First-principles data

* CuAuGa2S4 in I-4, on the lattice of CuAuAl2S4: M06-2X calculated energy band gap 4.77 eV
* Al2Th2O5S2 in I4/mmm: hybrid DFT (HSE06) calculated energy band gap 2.61 eV
* CH7N3O4S in P21/c: hybrid DFT (HSE06) calculated energy band gap 7.24 eV
* BaAgSb in P-6m2: hybrid DFT (HSE06) calculated energy band gap 0.36 eV
* RbPuSiS4 in P-1: hybrid DFT (HSE06) calculated energy band gap 2.89 eV
* Sm2SiCl2 in P-3m1: hybrid DFT (HSE06) (remark: 4f levels left out) calculated energy band gap 0.24 eV
* TlCoTiS3 in P2_1/m: hybrid DFT (HSE06) calculated energy band gap 1.04 eV
* ZnIn2GeAs2P2 in Fmm2, (1,1) superlattice: hybrid DFT (HSE06) calculated energy band gap 1.08 eV